DFT results

ZrS2 (zirconium disulphide) (P63/mmc)
functional: r²SCAN+rVV10
remark: has imaginary modes
largest imaginary phonon frequency: -18 cm⁻¹
maximum phonon wavenumber: 355 cm⁻¹

La2NiIrO6 (P21/c)
functional: r²SCAN+U
largest local moment: 1.66 μB
magnetization: 0.09 T
energetic preference for ferromagnetism over the lowest-lying alternative ordering: -8 meV per magnetic atom

Ag2Te3Ti (C2/m)
functional: r²SCAN+rVV10 shifted to the HSE06 gap
RI (long-wavelength limit): 3.99
ε_inf: 15.9
refractive index at 589 nm: 3.83
long-wavelength Δn: 0.497
birefringence at 589 nm: 1.281
energy at which direct absorption first reaches 1 per micrometre: 0.88 eV

FeRh4Ge3 (P4/mmm), on the lattice of FeCo4Ge3
functional: DFT-r2SCAN
lowest optical-branch frequency at the BZ center (negative for an imaginary mode): 84.43 cm⁻¹